Calculated properties

Compound, Symmetry, System, Functional, Remark, Result
NaNiMnTe3, P21/m, -, r2SCAN meta-GGA, -, "ωp 2.33 eV; vF,rms 3.62 ×10⁵ m/s; ρλ 35.6 ×10⁻¹⁶ Ω m²; minimum plasma frequency 1.10 eV; max. plasma freq. 3.09 eV; figure of merit ρλ along the optimal transport axis 21.2 ×10⁻¹⁶ Ω m²"
MgAl2Sb2Se4, P-3m1, -, vdW-DF3-opt2, -, density ρ 4.40 g cm⁻³; energy above the lowest-energy combination of other phases 55 meV per atom
Y6CAs2, P21/c, -, r2SCAN meta-GGA, -, EF-referenced center of mass of the occupied As 4p partial DOS -3.43 eV
calcite-type SrCO3, R-3c, -, r²SCAN + spin-orbit coupling, -, r2SCAN-calculated gap including spin-orbit effects 5.34 eV
MnZnGa2, P4/mmm, -, r2SCAN meta-GGA, -, "ωp 5.55 eV; vF,rms 9.00 ×10⁵ m/s; ρλ 15.3 ×10⁻¹⁶ Ω m²; minimum plasma frequency 5.53 eV; max. plasma freq. 5.60 eV; figure of merit ρλ along the optimal transport axis 15.3 ×10⁻¹⁶ Ω m²"
cubic Ca2Sn, Fm-3m, -, r2SCAN meta-GGA, -, averaged LO-phonon energy ELO 23 meV
BaPdGa, P213, -, r2SCAN meta-GGA, -, "ωp 3.09 eV; vF,rms 4.01 ×10⁵ m/s; ρλ 22.7 ×10⁻¹⁶ Ω m²"
Pb0.75Rh0.25O2, P42/mnm, random alloy, r2SCAN meta-GGA, -, volume 13.2 A^3/atom
BaSrCa2Te4, P2/m, -, r²SCAN+rVV10, -, r.m.s. amplitude of vibration of calcium parallel to the a axis at 298 K 0.115 Å; rms vibrational amplitude of Ca in the b direction at 298 K 0.113 Å; rms displacement of Ca along c at 298 K 0.111 Å; r.m.s. amplitude of vibration of tellurium parallel to the a axis at 298 K 0.106 Å; rms vibrational amplitude of Te in the b direction at 298 K 0.105 Å; rms displacement of Te along c at 298 K 0.105 Å
Sc5MgAg3, P63/mcm, -, r2SCAN meta-GGA, -, scandium 3d density of states at the Fermi energy per eV per scandium atom 1.59; silver 4d density of states at the Fermi energy per eV per silver atom 0.088
W3NbSi8, P4/mmm, -, AM05, doubtful: it includes the strain energy of another functional's geometry, E_form -0.53 eV atom⁻¹
Rb2ZnGeSe4, I-42m, -, r²SCAN+rVV10, -, energy above the convex hull 7 meV per atom; cohesive energy per atom 3.25 eV atom⁻¹; density ρ 4.71 g cm⁻³
HfTi3C2As2, P3m1, -, r2SCAN meta-GGA, -, bulk resistivity times mean free path along the axis where the product is largest 13.1 ×10⁻¹⁶ Ω m²
Sr4NF5, Immm, -, r2SCAN meta-GGA, -, wavenumber ν̃ of the most intense IR line 199 cm^-1; intensity of the strongest infrared line 620 km/mol; combined IR intensity of all vibrational modes 3578 km/mol; highest polar longitudinal optical phonon frequency 473 cm^-1
SrGa2, P6/mmm, -, r2SCAN meta-GGA, -, "ωp 3.93 eV; vF,rms 6.27 ×10⁵ m/s; ρλ 21.2 ×10⁻¹⁶ Ω m²; minimum plasma frequency 2.68 eV; max. plasma freq. 4.42 eV; figure of merit ρλ along the optimal transport axis 17.1 ×10⁻¹⁶ Ω m²"
BaSrO4, C2/m, 1:1 superlattice, RPA@r²SCAN, -, E_form -2.14 eV atom⁻¹
GdCrB4, Pbam, -, r2SCAN meta-GGA, -, computed band gap 0.00 eV
Ta3Mn8Al, P3m1, -, r2SCAN meta-GGA, -, "unsigned on-site spin magnetic moment (Ta, w/ SOC) 0.11 Bohr magnetons"
Ba2HgWO6, C2/m, -, r2SCAN meta-GGA, -, energy above the convex hull 39 meV per atom; cohesive energy per atom 5.36 eV atom⁻¹; density ρ 8.31 g cm⁻³; DFT+SOC formation energy -2.393 eV atom⁻¹
Ag3BO3, R-3c, "point defect Cd_Ag, equilibrated with the crystal's decomposition phases", r²SCAN with HSE06 band edges, -, "formation energy (charge +1, Fermi level at VBM) 0.23 eV; formation energy (charge -1, Fermi level at VBM) 4.47 eV"
Cu2ScGaSe4, I-42m, -, N12, -, computed band gap 0.93 eV
Li6NClF2, C2/m, -, r2SCAN meta-GGA, -, energy above the convex hull 78 meV per atom; cohesive energy per atom 3.52 eV atom⁻¹; density ρ 1.68 g cm⁻³
Y3Ir2AuIn3, P-62m, -, r2SCAN meta-GGA, -, temperature coefficient of resistivity at 300 K 0.35 % per K; volume resistivity at 77 K 8.6 μΩ cm; lowest 8 nm nanowire resistivity among the three axes at 300 K 30 μΩ cm; current-weighted electron mean free path at 300 K 3.8 nm; Drude lifetime τD at T = 300 K 7.0 fs; κel at 300 K from the Wiedemann–Franz relation 17 W m⁻¹ K⁻¹
Zn2Sn2As3P, C2, -, r²SCAN+rVV10, -, E_form -0.25 eV atom⁻¹